{"formula": "orthorhombic CrMg2N3", "sg": "Cmc21, #36", "xc": "r²SCAN", "remark": "the magnetic order is undecided", "total spin moment per formula unit [μB]": 1.00}